Simulation summary

1T-SnSe2 (space group P-3m1), temperature: 600, bands: hse06, carriers: electrons, doping: 19 by r2SCAN's bands fitted to HSE06's (with spin-orbit coupling) => HSE06+SOC band gap of the bands used 1.07 eV
monoclinic ScBiTe3 (space group P2/m), temperature: 600, bands: hse06, carriers: electrons, doping: 19 by r2SCAN's bands fitted to HSE06's (with spin-orbit coupling) => HSE06+SOC band gap of the bands used 0.65 eV
cubic Sn3As3P (space group I2_13), temperature: 900, bands: hse06, carriers: holes, doping: 19 by r2SCAN's bands fitted to HSE06's (with spin-orbit coupling) => HSE06+SOC band gap of the bands used 1.18 eV
hexagonal In4Se3S (space group P6_3mc) by r2SCAN's bands fitted to HSE06's (with spin-orbit coupling) => HSE06+SOC band gap of the bands used 1.25 eV
InGeAsSe (space group R3m), temperature: 300, bands: hse06, carriers: electrons, doping: 19 by r2SCAN's bands fitted to HSE06's (with spin-orbit coupling) => HSE06+SOC band gap of the bands used 0.68 eV
rhombohedral LiNO3 (space group R-3c) by r2SCAN's bands fitted to HSE06's (with spin-orbit coupling) => HSE06+SOC band gap of the bands used 5.19 eV
triclinic Bi3Zn8Sb13 (space group P1), temperature: 600, bands: hse06, carriers: electrons, doping: 19 by r2SCAN's bands fitted to HSE06's (with spin-orbit coupling) => HSE06+SOC band gap of the bands used 1.00 eV
monoclinic InCdAgS3 (space group Cm) by r2SCAN's bands fitted to HSE06's (with spin-orbit coupling) => HSE06+SOC band gap of the bands used 1.25 eV